First-principles data

Hf1 Pt5 Sb1 (P4/mmm, no. 123) | r2SCAN | mean net atomic charge of Hf from Bader analysis 2.03 e | mean net atomic charge of Pt from Bader analysis -0.58 e | mean net atomic charge of Sb from Bader analysis 0.85 e
Ni3Si on Ge(110) | r2SCAN | interface energy 0.720 J/m^2
NdY2In3Se6 (C2/m) | r2SCAN+rVV10 | splitting of the top two valence bands 1.58 eV
Al4 Ir5 Ta1 (P4/mmm, no. 123) | r2SCAN | EFG asymmetry (Ta) 0.00